| formula | symmetry | method | convex hull distance ΔE_hull [meV/atom] | cohesive energy per atom [eV/atom] | electronic DOS g(E_F) [per eV per atom] | γ_band [mJ/(mol K²)] | mass density [g/cm³] |
|---|---|---|---|---|---|---|---|
| Ca3Pd2Ga7 | R-3m | r2SCAN | 78 | 3.44 | 0.46 | 13.0 | 5.97 |